Q: What does DFT-r2SCAN give for rhombohedral ZrTaN3 (10-14) (space group R3c)?
A: The surface energy σ is 1.77 J/m^2.